PBEsol+DMFT gives Re3TaTi in Fmm2, #42 a Sommerfeld coefficient γ of 7.565 mJ/(mol K²). PBEsol+DMFT predicts that PtRh2 in I4/mmm, #139 has a Sommerfeld coefficient γ of 12.552 mJ/(mol K²).